First-principles data

K3Sc2InO6 in C2/m by r2SCAN + SOC => r²SCAN bandgap including SOC 4.24 eV
CuAsF6 in C2/m by r2SCAN + SOC => r²SCAN bandgap including SOC 0.05 eV
RaAg2SiS4 in I222 by r2SCAN + SOC => r²SCAN bandgap including SOC 1.44 eV
Cs2RaP2O6 in R-3m by r2SCAN + SOC => r²SCAN bandgap including SOC 5.00 eV
ScInS2 in R3m by r2SCAN + SOC => r²SCAN bandgap including SOC 0.51 eV
Sr2CuAgSb2 in P-6m2 by r2SCAN + SOC => r²SCAN bandgap including SOC 0.00 eV
C6H18N4O6 in P2_1/c by r2SCAN + SOC => r²SCAN bandgap including SOC 4.17 eV
RbNa2Cd2F7 in I4/mmm by r2SCAN + SOC => r²SCAN bandgap including SOC 4.09 eV
RbSn2(AsO4)3 in R-3c by r2SCAN + SOC => r²SCAN bandgap including SOC 3.05 eV
C18H14ClN3O3 in P-1 by r2SCAN + SOC => r²SCAN bandgap including SOC 3.38 eV
C14H9Cu2N5S2 in P2_1 by r2SCAN + SOC => r²SCAN bandgap including SOC 1.29 eV
LaBiSe3 in P21/m by r2SCAN + SOC => r²SCAN bandgap including SOC 0.61 eV